{"formula": "ordered Ir2Te1.25S1.75", "sg": "P1", "case": "+2.4% biaxial strain in the (001) plane, other dimensions held", "xc": "HSE", "remark": "doubtful", "strong-absorption edge at α = 10 × 10⁴ cm⁻¹ [eV]": 1.195, "reflectance at 589 nm [%]": 49.69, "optical constant n at 589 nm": 4.893, "extinction coefficient at 589 nm": 2.043, "optical constant n at 193 nm": 1.923, "extinction coefficient at 193 nm": 2.209}
{"formula": "MgSn2S2Se", "sg": "I4/mmm", "xc": "MGGAC", "strong-absorption edge at α = 10 × 10⁴ cm⁻¹ [eV]": 1.806, "reflectance at 589 nm [%]": 39.87, "optical constant n at 589 nm": 4.174, "extinction coefficient at 589 nm": 0.998, "optical constant n at 193 nm": 1.756, "extinction coefficient at 193 nm": 1.602}
{"formula": "KTlC2O6", "sg": "R-3", "xc": "HSE", "strong-absorption edge at α = 10 × 10⁴ cm⁻¹ [eV]": 4.629, "reflectance at 589 nm [%]": 7.610, "optical constant n at 589 nm": 1.762, "extinction coefficient at 589 nm": 0.000, "optical constant n at 193 nm": 1.654, "extinction coefficient at 193 nm": 0.499}
{"formula": "K2HfHF5", "sg": "Amm2", "case": "at 8 GPa", "xc": "GGA-PBEsol", "strong-absorption edge at α = 10 × 10⁴ cm⁻¹ [eV]": 5.502, "reflectance at 589 nm [%]": 6.668, "optical constant n at 589 nm": 1.696, "extinction coefficient at 589 nm": 0.000, "optical constant n at 193 nm": 1.485, "extinction coefficient at 193 nm": 0.424}